formula  space group  method  unit cell volume (hexagonal axes, Z = 6) [Å³]  volume per atom [Å³]
AlCu2Ru  R-3m  PET-OMat-S (machine-learned potential)  308.6  12.86